Computed values

Crystal  Symmetry  Method  EFG tensor eigenvalue V_zz for Cs [×10²¹ V/m²]  Cs quadrupolar asymmetry parameter η_Q  Magnitude of the Cs quadrupole coupling constant [MHz]  Position of the highest-frequency peak in the cesium NQR spectrum [MHz]  EFG tensor eigenvalue V_zz for Li [×10²¹ V/m²]  Li quadrupolar asymmetry parameter η_Q
CsLiThSe3  #63  r2SCAN+rVV10  4.96  0.07  0.411  0.088  -0.051  0.92